With r²SCAN+rVV10, we obtain for Tl2TcI2Cl4 in C2/m a shortest Tc–Cl bond length of 2.36 Å, a shortest Tc–I bond length of 2.73 Å and a shortest Tl–Cl bond length of 3.32 Å.